Computed values

Compound & Space group & Method & Remark & Result \\
\hline
AmBr$_6$Li$_2$ & P-31m & r2SCAN+rVV10 & - & electron affinity of the monolayer 6.83 eV; single-layer thickness (outermost atoms, center to center) 3.05 Å; interlayer d-spacing of the bulk 6.18 Å; nearest atom-pair distance across the interlayer gap 3.84 Å \\
CeAg2I8 & C2/m & r2SCAN+rVV10 & - & electron affinity of the monolayer 5.72 eV; single-layer thickness (outermost atoms, center to center) 4.50 Å; interlayer d-spacing of the bulk 5.80 Å; nearest atom-pair distance across the interlayer gap 4.08 Å \\
CrInTe$_3$ & P2$_1$/m & r2SCAN+rVV10 & - & electron affinity of the monolayer 5.21 eV; single-layer thickness (outermost atoms, center to center) 6.59 Å; interlayer d-spacing of the bulk 9.75 Å; nearest atom-pair distance across the interlayer gap 4.03 Å \\
F$_6$HgTc & C2/m & r2SCAN+rVV10 & - & electron affinity of the monolayer 5.60 eV; single-layer thickness (outermost atoms, center to center) 2.57 Å; interlayer d-spacing of the bulk 3.91 Å; nearest atom-pair distance across the interlayer gap 2.69 Å \\
C$_7$H$_{14}$ClN$_{10}$O$_6$Pr & P-1 & r2SCAN+rVV10 & 4f levels left out & electron affinity of the monolayer 2.03 eV; single-layer thickness (outermost atoms, center to center) 9.14 Å; interlayer d-spacing of the bulk 8.52 Å; nearest atom-pair distance across the interlayer gap 1.86 Å \\
ZrS3 & Cmcm & r2SCAN+rVV10 & - & electron affinity of the monolayer 4.82 eV; single-layer thickness (outermost atoms, center to center) 5.91 Å; interlayer d-spacing of the bulk 9.12 Å; nearest atom-pair distance across the interlayer gap 3.70 Å \\
EuF$_{12}$Sb$_2$ & C2 & r2SCAN+rVV10 & - & electron affinity of the monolayer 5.31 eV; net magnetic moment of the monolayer 7 μB per formula unit; single-layer thickness (outermost atoms, center to center) 7.21 Å; interlayer d-spacing of the bulk 9.52 Å; nearest atom-pair distance across the interlayer gap 2.78 Å \\